According to r²SCAN with spin–orbit coupling, SrSiP2 (I-42d) has an intrinsic Seebeck coefficient at 900 K of 200 uV/K.

At the HSE06 with spin–orbit coupling level, RhAsP (No. 14) shows a thermoelectric power of the undoped crystal along its lowest-resistivity direction at 600 K of 559 uV/K, a thermoelectric power of the undoped crystal along its lowest-resistivity direction at 900 K of 381 uV/K, a zero-doping Seebeck coefficient at 600 K in the second most conductive principal direction of 619 uV/K, a zero-doping Seebeck coefficient at 900 K in the second most conductive principal direction of 423 uV/K, an intrinsic Seebeck coefficient along the least conductive principal axis at 600 K of -171 uV/K and an intrinsic Seebeck coefficient along the least conductive principal axis at 900 K of -64 uV/K.

At the HSE06 with spin–orbit coupling level, platinum sesquisulfide (No. 166) shows a Seebeck coefficient Sa of the undoped material at 300 K of 5 uV/K, a Seebeck coefficient Sa of the undoped material at 600 K of 10 uV/K and a Seebeck coefficient Sa of the undoped material at 900 K of 15 uV/K.

According to r²SCAN with spin–orbit coupling, Al2AuCuO4 (No. 187) (remark: The undoped crystal's own electrons and holes change the coefficient by 10 μV/K or more up to 10¹⁸ per cm³ at 900 K, and the second set's often at heavier doping and lower temperature too. Those values hang on the gap, and on giving electrons and holes the same relaxation time. r2SCAN usually makes a gap too narrow. HSE06 gives these bands a gap of 2.11 eV) has a Seebeck coefficient Sa of the undoped material at 900 K of 458 uV/K and a Sc (undoped, 900 K) of -809 uV/K.

At the r²SCAN with spin–orbit coupling level, Zn4OS3 (No. 215) shows an intrinsic Seebeck coefficient at 900 K of -518 uV/K.

At the r²SCAN with spin–orbit coupling level, Re4Si7 (No. 8) (remark: The undoped crystal's own electrons and holes change the coefficient by 10 μV/K or more up to 10¹⁹ per cm³ at 300 K, up to 10²⁰ at 600 K and up to 10²⁰ at 900 K, and the second set's often at heavier doping and lower temperature too. Those values, of which some even have their sign reversed, hang on the overlap, and on giving electrons and holes the same relaxation time. HSE06 gives these bands a gap of 0.25 eV) shows an intrinsic Seebeck coefficient at 300 K of 25 uV/K, an intrinsic Seebeck coefficient at 600 K of 3 uV/K and an intrinsic Seebeck coefficient at 900 K of -12 uV/K.

According to HSE06 with spin–orbit coupling, Cd3Se2S (No. 9) has a thermoelectric power of the undoped crystal along its lowest-resistivity direction at 900 K of -622 uV/K, a zero-doping Seebeck coefficient at 900 K in the second most conductive principal direction of -658 uV/K and an intrinsic Seebeck coefficient along the least conductive principal axis at 900 K of -672 uV/K.

According to r²SCAN with spin–orbit coupling, MoWSeS3 (No. 156) (remark: The undoped crystal's own electrons and holes change the coefficient by 10 μV/K or more up to 10¹⁹ per cm³ at 900 K, and the second set's often at heavier doping and lower temperature too. Those values hang on the gap, and on giving electrons and holes the same relaxation time. r2SCAN usually makes a gap too narrow. HSE06 gives these bands a gap of 1.08 eV) has an intrinsic Seebeck coefficient at 600 K of -106 uV/K and an intrinsic Seebeck coefficient at 900 K of -58 uV/K.

At the r²SCAN with spin–orbit coupling level, RhSc3C4 (No. 12) (remark: The undoped crystal's own electrons and holes change the coefficient by 10 μV/K or more up to 10²¹ per cm³ at 300 K, up to 10²¹ at 600 K and up to 10²¹ at 900 K, and the second set's often at heavier doping and lower temperature too. Those values hang on the overlap, and on giving electrons and holes the same relaxation time. r2SCAN can close a real gap) shows a thermoelectric power of the undoped crystal along its lowest-resistivity direction at 300 K of 14 uV/K, a thermoelectric power of the undoped crystal along its lowest-resistivity direction at 600 K of 20 uV/K, a thermoelectric power of the undoped crystal along its lowest-resistivity direction at 900 K of 23 uV/K, a zero-doping Seebeck coefficient at 300 K in the second most conductive principal direction of 33 uV/K, a zero-doping Seebeck coefficient at 600 K in the second most conductive principal direction of 22 uV/K and a zero-doping Seebeck coefficient at 900 K in the second most conductive principal direction of 15 uV/K.

At the r²SCAN with spin–orbit coupling level, Ga2Ag2GeO6 (No. 12) shows an intrinsic Seebeck coefficient at 900 K of -543 uV/K.

At the r²SCAN with spin–orbit coupling level, Hg2CdS3 (Cc) (remark: The undoped crystal's own electrons and holes change the coefficient by 10 μV/K or more up to 10¹⁹ per cm³ at 600 K and up to 10¹⁹ at 900 K, and the second set's often at heavier doping and lower temperature too. Those values, of which some even have their sign reversed, hang on the gap, and on giving electrons and holes the same relaxation time. r2SCAN usually makes a gap too narrow. HSE06 gives these bands a gap of 0.94 eV) shows a thermoelectric power of the undoped crystal along its lowest-resistivity direction at 300 K of -458 uV/K, a thermoelectric power of the undoped crystal along its lowest-resistivity direction at 600 K of -206 uV/K, a thermoelectric power of the undoped crystal along its lowest-resistivity direction at 900 K of -132 uV/K, a zero-doping Seebeck coefficient at 300 K in the second most conductive principal direction of -460 uV/K, a zero-doping Seebeck coefficient at 600 K in the second most conductive principal direction of -206 uV/K and a zero-doping Seebeck coefficient at 900 K in the second most conductive principal direction of -131 uV/K.

At the r²SCAN with spin–orbit coupling level, VCu3SeS3 (No. 160) (remark: The undoped crystal's own electrons and holes change the coefficient by 10 μV/K or more up to 10¹⁸ per cm³ at 900 K, and the second set's often at heavier doping and lower temperature too. Those values hang on the gap, and on giving electrons and holes the same relaxation time. r2SCAN usually makes a gap too narrow. HSE06 gives these bands a gap of 1.88 eV) shows an intrinsic Seebeck coefficient at 600 K of 589 uV/K and an intrinsic Seebeck coefficient at 900 K of 477 uV/K.

According to HSE06 with spin–orbit coupling, Ca5Al2Sb6 (Pbam) has a Seebeck coefficient Sa of the undoped material at 300 K of 476 uV/K, a Seebeck coefficient Sa of the undoped material at 600 K of 255 uV/K, a Seebeck coefficient Sa of the undoped material at 900 K of 142 uV/K, a thermopower S (undoped, b direction, 300 K) of -801 uV/K, a thermopower S (undoped, b direction, 600 K) of -441 uV/K and a thermopower S (undoped, b direction, 900 K) of -308 uV/K.

According to r²SCAN with spin–orbit coupling, YB2C2 (No. 127) (remark: The undoped crystal's own electrons and holes change the coefficient by 10 μV/K or more up to 10²¹ per cm³ at 300 K, up to 10²¹ at 600 K and up to 10²¹ at 900 K, and the second set's often at heavier doping and lower temperature too. Those values, of which some even have their sign reversed, hang on the overlap, and on giving electrons and holes the same relaxation time. r2SCAN can close a real gap. HSE06 gives these bands no gap) has a Seebeck coefficient Sa of the undoped material at 300 K of -2 uV/K, a Seebeck coefficient Sa of the undoped material at 600 K of -4 uV/K, a Seebeck coefficient Sa of the undoped material at 900 K of -6 uV/K, a Sc (undoped, 300 K) of -10 uV/K, a Sc (undoped, 600 K) of -21 uV/K and a Sc (undoped, 900 K) of -28 uV/K.

At the r²SCAN with spin–orbit coupling level, red copper oxide (No. 74) (remark: The undoped crystal's own electrons and holes change the coefficient by 10 μV/K or more up to 10²⁰ per cm³ at 300 K, up to 10²¹ at 600 K and up to 10²¹ at 900 K, and the second set's often at heavier doping and lower temperature too. Those values, of which some even have their sign reversed, hang on the overlap, and on giving electrons and holes the same relaxation time. r2SCAN can close a real gap. HSE06 gives these bands a gap of 0.80 eV) shows a Sc (undoped, 300 K) of 29 uV/K, a Sc (undoped, 600 K) of 24 uV/K and a Sc (undoped, 900 K) of 11 uV/K.

According to r²SCAN with spin–orbit coupling, Be2CaAs2 (No. 164) (remark: The undoped crystal's own electrons and holes change the coefficient by 10 μV/K or more up to 10¹⁸ per cm³ at 900 K, and the second set's often at heavier doping and lower temperature too. Those values hang on the gap, and on giving electrons and holes the same relaxation time. r2SCAN usually makes a gap too narrow. HSE06 gives these bands a gap of 1.14 eV) has a Seebeck coefficient Sa of the undoped material at 600 K of -99 uV/K, a Seebeck coefficient Sa of the undoped material at 900 K of -112 uV/K, a Sc (undoped, 600 K) of 670 uV/K and a Sc (undoped, 900 K) of 489 uV/K.

At the r²SCAN with spin–orbit coupling level, BiAg5F8 (No. 119) (remark: The holes are so heavy that they may hop rather than move in bands, which the calculation assumes) shows a Seebeck coefficient Sa of the undoped material at 900 K of -874 uV/K and a Sc (undoped, 900 K) of -609 uV/K.

According to HSE06 with spin–orbit coupling, ZnCaSrP2 (No. 36) has an intrinsic Seebeck coefficient at 600 K of 72 uV/K.

According to r²SCAN with spin–orbit coupling, Hg4TeSeS2 (No. 121) (remark: The undoped crystal's own electrons and holes change the coefficient by 10 μV/K or more up to 10¹⁹ per cm³ at 300 K, up to 10²⁰ at 600 K and up to 10²⁰ at 900 K, and the second set's often at heavier doping and lower temperature too. Those values, of which some even have their sign reversed, hang on the gap, and on giving electrons and holes the same relaxation time. r2SCAN usually makes a gap too narrow) has a Seebeck coefficient Sa of the undoped material at 300 K of -64 uV/K, a Seebeck coefficient Sa of the undoped material at 600 K of -47 uV/K, a Seebeck coefficient Sa of the undoped material at 900 K of -35 uV/K, a Sc (undoped, 300 K) of -49 uV/K, a Sc (undoped, 600 K) of -54 uV/K and a Sc (undoped, 900 K) of -48 uV/K.

At the r²SCAN with spin–orbit coupling level, Ba4SbPO (I4mm) (remark: The undoped crystal's own electrons and holes change the coefficient by 10 μV/K or more up to 10¹⁸ per cm³ at 900 K, and the second set's often at heavier doping and lower temperature too. Those values hang on the gap, and on giving electrons and holes the same relaxation time. r2SCAN usually makes a gap too narrow. HSE06 gives these bands a gap of 1.07 eV) shows a Seebeck coefficient Sa of the undoped material at 600 K of -154 uV/K, a Seebeck coefficient Sa of the undoped material at 900 K of -161 uV/K, a Sc (undoped, 600 K) of -188 uV/K and a Sc (undoped, 900 K) of -139 uV/K.

At the r²SCAN with spin–orbit coupling level, CuCeCsS3 (No. 63) (remark: The undoped crystal's own electrons and holes change the coefficient by 10 μV/K or more up to 10¹⁸ per cm³ at 600 K and up to 10¹⁹ at 900 K, and the second set's often at heavier doping and lower temperature too. Those values hang on the gap, and on giving electrons and holes the same relaxation time. r2SCAN usually makes a gap too narrow) shows an intrinsic Seebeck coefficient at 600 K of 622 uV/K and an intrinsic Seebeck coefficient at 900 K of 439 uV/K.

At the r²SCAN with spin–orbit coupling level, CoTbSi3 (No. 107) (remark: The undoped crystal's own electrons and holes change the coefficient by 10 μV/K or more up to 10²¹ per cm³ at 300 K, up to 10²¹ at 600 K and up to 10²¹ at 900 K, and the second set's often at heavier doping and lower temperature too. Those values, of which some even have their sign reversed, hang on the overlap, and on giving electrons and holes the same relaxation time) shows an intrinsic Seebeck coefficient at 300 K of 1 uV/K, an intrinsic Seebeck coefficient at 600 K of 0 uV/K and an intrinsic Seebeck coefficient at 900 K of -1 uV/K.

At the HSE06 with spin–orbit coupling level, Ag2Bi2O2SeS (P4mm) shows an intrinsic Seebeck coefficient at 600 K of -306 uV/K and an intrinsic Seebeck coefficient at 900 K of -241 uV/K.

At the r²SCAN with spin–orbit coupling level, wurtzite InAs (P63mc) (remark: The undoped crystal's own electrons and holes change the coefficient by 10 μV/K or more up to 10¹⁸ per cm³ at 300 K, up to 10¹⁹ at 600 K and up to 10¹⁹ at 900 K, and the second set's often at heavier doping and lower temperature too. Those values, of which some even have their sign reversed, hang on the gap, and on giving electrons and holes the same relaxation time. r2SCAN usually makes a gap too narrow. HSE06 gives these bands a gap of 0.36 eV) shows a Seebeck coefficient Sa of the undoped material at 300 K of -167 uV/K, a Seebeck coefficient Sa of the undoped material at 600 K of -114 uV/K, a Seebeck coefficient Sa of the undoped material at 900 K of -98 uV/K, a Sc (undoped, 300 K) of -187 uV/K, a Sc (undoped, 600 K) of -131 uV/K and a Sc (undoped, 900 K) of -116 uV/K.